At the r²SCAN+U level, Ba2NiRhO6 in #225 shows a crystallographic density Dx of 6.84 g/cc and a formation energy ΔEcp relative to the most competing phases of 19 meV/atom. According to r2SCAN meta-GGA, AcCu3Mn4O12 in #204 has a crystallographic density Dx of 6.97 g/cc, a formation energy ΔEcp relative to the most competing phases of 15 meV/atom, a cohesive energy per atom of 4.99 eV/atom and a DOS at EF of 0.20 per eV per atom.